Simulation summary

| Crystal | Space group | Functional | Result |
|---|---|---|---|
| trigonal ZnPuCl<sub>6</sub> | #162 | r2SCAN+rVV10 | EFG tensor eigenvalue V<sub>zz</sub> for Zn -0.48 ×10²¹ V/m²; asymmetry parameter of the electric field gradient at Zn 0.00; absolute value of eQV_zz/h at the zinc nucleus 1.41 MHz; position of the highest-frequency peak in the zinc NQR spectrum 0.422 MHz; EFG tensor eigenvalue V<sub>zz</sub> for Cl -8.55 ×10²¹ V/m²; asymmetry parameter of the electric field gradient at Cl 0.71 |
| tetragonal Ag<sub>2</sub>NiVSe<sub>4</sub> | #111 | r2SCAN+rVV10 | EFG tensor eigenvalue V<sub>zz</sub> for V -4.51 ×10²¹ V/m²; asymmetry parameter of the electric field gradient at V 0.00; absolute value of eQV_zz/h at the vanadium nucleus 5.67 MHz; position of the highest-frequency peak in the vanadium NQR spectrum 1.21 MHz; EFG tensor eigenvalue V<sub>zz</sub> for Se -6.78 ×10²¹ V/m²; asymmetry parameter of the electric field gradient at Se 0.82 |
| rhombohedral Cs<sub>3</sub>Tl<sub>3</sub>PbBr<sub>8</sub> | #166 | r2SCAN+rVV10 | EFG tensor eigenvalue V<sub>zz</sub> for Cs -6.70 ×10²¹ V/m²; asymmetry parameter of the electric field gradient at Cs 0.15; absolute value of eQV_zz/h at the cesium nucleus 0.556 MHz; position of the highest-frequency peak in the cesium NQR spectrum 0.119 MHz; EFG tensor eigenvalue V<sub>zz</sub> for Tl 4.22 ×10²¹ V/m²; asymmetry parameter of the electric field gradient at Tl 0.25 |
| orthorhombic RbEuMnO<sub>3</sub> | #63 | r2SCAN+U | EFG tensor eigenvalue V<sub>zz</sub> for Rb 4.06 ×10²¹ V/m²; asymmetry parameter of the electric field gradient at Rb 0.14; absolute value of eQV_zz/h at the rubidium nucleus 13.1 MHz; position of the highest-frequency peak in the rubidium NQR spectrum 6.57 MHz; EFG tensor eigenvalue V<sub>zz</sub> for Mn -8.21 ×10²¹ V/m²; asymmetry parameter of the electric field gradient at Mn 0.65 |
| monoclinic BaSr<sub>3</sub>Zr<sub>4</sub>O<sub>12</sub> | #6 | r²SCAN | EFG tensor eigenvalue V<sub>zz</sub> for Ba -4.91 ×10²¹ V/m²; asymmetry parameter of the electric field gradient at Ba 0.45; absolute value of eQV_zz/h at the barium nucleus 28.0 MHz; position of the highest-frequency peak in the barium NQR spectrum 14.5 MHz |
| monoclinic BaSr<sub>2</sub>BiO<sub>6</sub> | #14 | r²SCAN | EFG tensor eigenvalue V<sub>zz</sub> for Ba -14.8 ×10²¹ V/m²; asymmetry parameter of the electric field gradient at Ba 0.52; absolute value of eQV_zz/h at the barium nucleus 84.5 MHz; position of the highest-frequency peak in the barium NQR spectrum 44.1 MHz; EFG tensor eigenvalue V<sub>zz</sub> for Sr -6.44 ×10²¹ V/m²; asymmetry parameter of the electric field gradient at Sr 0.94 |
| rhombohedral MgZnTi<sub>2</sub>O<sub>6</sub> | #146 | r²SCAN | EFG tensor eigenvalue V<sub>zz</sub> for Mg 0.27 ×10²¹ V/m²; asymmetry parameter of the electric field gradient at Mg 0.00; absolute value of eQV_zz/h at the magnesium nucleus 1.32 MHz; position of the highest-frequency peak in the magnesium NQR spectrum 0.395 MHz; EFG tensor eigenvalue V<sub>zz</sub> for Zn 2.33 ×10²¹ V/m²; asymmetry parameter of the electric field gradient at Zn 0.00 |
| tetragonal RuIrPdPt | #99 | r²SCAN | EFG tensor eigenvalue V<sub>zz</sub> for Ru -1.62 ×10²¹ V/m²; asymmetry parameter of the electric field gradient at Ru 0.00; absolute value of eQV_zz/h at the ruthenium nucleus 18.0 MHz; position of the highest-frequency peak in the ruthenium NQR spectrum 5.39 MHz; EFG tensor eigenvalue V<sub>zz</sub> for Pd 2.61 ×10²¹ V/m²; asymmetry parameter of the electric field gradient at Pd 0.00 |